Simulation summary

DFT-r2SCAN gives Gd2Co2Hg (space group Cmmm) an energy above hull of 14 meV/atom, a cohesive energy of 3.85 eV/atom, a states at Fermi level of 0.69 per eV per atom, an unenhanced Sommerfeld coefficient of 8.10 mJ/(mol K²), a density of 10.03 g/cm³ and a formation energy with spin-orbit coupling of -0.289 eV/atom.
DFT-PBEsol gives NbPt3 (space group P4/mmm) a lowest optical phonon at the zone centre (negative if imaginary) of 82.70 cm⁻¹, a mean linear thermal expansion coefficient at 300 K of 8.188 10⁻⁶/K, a mean Grüneisen parameter at 300 K of 2.467, a heat capacity at constant pressure at 300 K of 99.84 J/(mol K) and an entropy at 298.15 K of 151.84 J/(mol K).
PBEsol+DMFT predicts that V4CoAg (space group P4/mmm) has an electronic heat capacity coefficient γ of 23.310 mJ/(mol K²).
DFT-r2SCAN predicts that La2Cu5Ga3 (space group Ibam) has an energy above hull of 50 meV/atom, a cohesive energy of 3.95 eV/atom, a states at Fermi level of 0.72 per eV per atom, an unenhanced Sommerfeld coefficient of 17.0 mJ/(mol K²) and a density of 7.42 g/cm³.
DFT-r2SCAN gives Pd2Zn5 (space group C2/c) an energy above hull of 33 meV/atom, a cohesive energy of 2.60 eV/atom, a states at Fermi level of 0.28 per eV per atom, an unenhanced Sommerfeld coefficient of 4.69 mJ/(mol K²) and a density of 9.12 g/cm³.
DFT-r2SCAN gives PdInTaO6 (space group P42nm) an isochoric heat capacity (50 K) of 22.5 J/(mol K), an isochoric heat capacity (100 K) of 66.6 J/(mol K), an isochoric heat capacity (200 K) of 131.4 J/(mol K), an isochoric heat capacity (298 K) of 167.4 J/(mol K), an isochoric heat capacity (600 K) of 207.0 J/(mol K) and an isochoric heat capacity (1000 K) of 217.8 J/(mol K).
r2SCAN+rVV10 gives Ba2TeSe5 (space group Cm) an isochoric heat capacity (50 K) of 107.2 J/(mol K), an isochoric heat capacity (100 K) of 162.4 J/(mol K), an isochoric heat capacity (200 K) of 188.0 J/(mol K), an isochoric heat capacity (298 K) of 194.4 J/(mol K), an isochoric heat capacity (600 K) of 198.4 J/(mol K) and an isochoric heat capacity (1000 K) of 199.2 J/(mol K).
PBEsol+DMFT predicts that Rh2Pt7 (space group Fmmm) has an electronic heat capacity coefficient γ of 51.075 mJ/(mol K²).
PBEsol+DMFT predicts that B2 TiRu (ε_[111] = -1.5%, uniaxial) has an electronic heat capacity coefficient γ of 1.318 mJ/(mol K²).
DFT-r2SCAN predicts that Sc3ZrN4 (space group Cmmm) has an energy above hull of 0.0 meV/atom, a cohesive energy of 6.78 eV/atom, a states at Fermi level of 0.15 per eV per atom, an unenhanced Sommerfeld coefficient of 2.80 mJ/(mol K²) and a density of 5.08 g/cm³.
r2SCAN+rVV10 predicts that Y6GaTe3S2 (space group C2/m) has an energy above hull of 13 meV/atom, a cohesive energy of 5.28 eV/atom, a states at Fermi level of 0.39 per eV per atom, an unenhanced Sommerfeld coefficient of 11.0 mJ/(mol K²), a density of 5.65 g/cm³ and a formation energy with spin-orbit coupling of -1.716 eV/atom.
PBEsol+DMFT predicts that the (110) surface of Ni4Cu (space group I4/m) (7.8 Å thick film) has an electronic heat capacity coefficient γ of 115.80 mJ/(mol K²).
PBEsol+DMFT gives YRu2Zn3 (space group P6/mmm) an electronic heat capacity coefficient γ of 12.042 mJ/(mol K²).
PBEsol+DMFT predicts that HfFeCoGa (space group F-43m) has an electronic heat capacity coefficient γ of 1.496 mJ/(mol K²).
DFT-r2SCAN gives Pt12GaSn3 (space group P4/mmm) an energy above hull of 0.0 meV/atom, a cohesive energy of 5.46 eV/atom, a states at Fermi level of 0.35 per eV per atom, an unenhanced Sommerfeld coefficient of 13.1 mJ/(mol K²), a density of 17.99 g/cm³ and a formation energy with spin-orbit coupling of -0.376 eV/atom.
PBEsol+DMFT gives TaVZr2Se8 (space group P-1) an electronic heat capacity coefficient γ of 77.99 mJ/(mol K²).
DFT-r2SCAN gives Ni4Cu3Ga2 (space group P-3m1) an energy above hull of 40 meV/atom, a cohesive energy of 4.19 eV/atom, a states at Fermi level of 0.29 per eV per atom, an unenhanced Sommerfeld coefficient of 6.12 mJ/(mol K²) and a density of 9.17 g/cm³.
PBEsol+DMFT gives Ta3VN4 (space group P-6m2) an electronic heat capacity coefficient γ of 0.712 mJ/(mol K²).
r2SCAN+rVV10 gives Ga–Ge–Si–S glass (20 at.% Ga, 14 at.% Ge, 16 at.% Si and 50 at.% S) (remark: a learned potential made the glass) a vibrational entropy at 300 K of 3.51 k_B per atom and a zero-point energy of 44.3 meV/atom.
DFT-r2SCAN gives U3Pt4 (space group R-3) an energy above hull of 18 meV/atom, a cohesive energy of 6.47 eV/atom, a states at Fermi level of 1.33 per eV per atom, an unenhanced Sommerfeld coefficient of 21.91 mJ/(mol K²), a density of 16.72 g/cm³ and a formation energy with spin-orbit coupling of -0.873 eV/atom.
DFT-r2SCAN predicts that La2ScAg (space group P4mm) has an energy above hull of 38 meV/atom, a cohesive energy of 3.79 eV/atom, a states at Fermi level of 0.86 per eV per atom, an unenhanced Sommerfeld coefficient of 8.12 mJ/(mol K²) and a density of 6.20 g/cm³.
DFT-r2SCAN gives Ac2Pd2Au (space group Cmmm) an energy above hull of 2 meV/atom, a cohesive energy of 4.61 eV/atom, a states at Fermi level of 0.60 per eV per atom, an unenhanced Sommerfeld coefficient of 7.05 mJ/(mol K²), a density of 11.03 g/cm³ and a formation energy with spin-orbit coupling of -0.882 eV/atom.
DFT-r2SCAN predicts that La6Ru2RhPt (space group R3) has an energy above hull of 60 meV/atom, a cohesive energy of 5.28 eV/atom, a states at Fermi level of 0.51 per eV per atom, an unenhanced Sommerfeld coefficient of 12.1 mJ/(mol K²), a density of 7.51 g/cm³ and a formation energy with spin-orbit coupling of -0.536 eV/atom.
r2SCAN+U gives Y2MnSnO6 (space group R3) an isochoric heat capacity (50 K) of 28 J/(mol K), an isochoric heat capacity (100 K) of 83 J/(mol K), an isochoric heat capacity (200 K) of 162 J/(mol K), an isochoric heat capacity (298 K) of 200 J/(mol K), an isochoric heat capacity (600 K) of 235 J/(mol K) and an isochoric heat capacity (1000 K) of 244 J/(mol K).